Calculated properties

compound	symmetry	system	theory	remark	result
zinc-blende boron nitride	-	vacant B site (Va_B)	HSE06 hybrid DFT	v_B(-3) may not be converged; shallow levels aren't counted	lowest stable charge state -3 e
AsMnPd	P-62m	-	r2SCAN meta-GGA	-	ρλ along the worst axis 29.7 ×10⁻¹⁶ Ω m²; spin polarization P of the electric current 76 %
AuTi3Zn2	P4/mmm	-	r2SCAN meta-GGA	-	absorption cross section per unit volume of a small sphere in water from 400 to 700 nm 17 μm²/μm³; absorption cross section per unit volume of a small sphere in water from 700 to 1350 nm 6.3 μm²/μm³
SrBiPtO6	P312	-	r2SCAN meta-GGA	-	modulus of rigidity (G) 36.4 GPa; elastic modulus 96.6 GPa; Poisson's ratio σ 0.33; crystal density 7.20 g/cm3; bulk modulus B 83.2 GPa; A^U 1.0
In2Te2S	C2/m	electrons	HSE06+SOC	-	S at carrier concentration 1e+18 cm⁻³ and T = 900 K -632 uV/K; S at carrier concentration 1e+19 cm⁻³ and T = 900 K -435 uV/K; S at carrier concentration 1e+20 cm⁻³ and T = 900 K -248 uV/K; S at carrier concentration 1e+21 cm⁻³ and T = 900 K -100 uV/K
RbSr2AtO6	R-3	-	r2SCAN meta-GGA	-	formation enthalpy -1.73 eV per atom
Br5ClSTl2	I4mm	-	HSE06 hybrid DFT	-	crystal density 5.235 g/cm3; nearest-neighbor distance averaged over all atoms 2.693 Å; cell length a 7.351 Å; unit-cell edge length c 10.28 Å; avg. NN distance (Cl) 2.305 Å; avg. NN distance (Br) 2.476 Å
Ta4Rh2N	Fd-3m	-	r2SCAN meta-GGA	-	Vzz(Rh) -1.58 ×10²¹ V/m²; rhodium electric field gradient (EFG) asymmetry parameter 0.00; Vzz(N) 0.45 ×10²¹ V/m²; nitrogen electric field gradient (EFG) asymmetry parameter 0.00; N quadrupolar coupling magnitude 0.221 MHz; highest ν_NQR(N) 0.166 MHz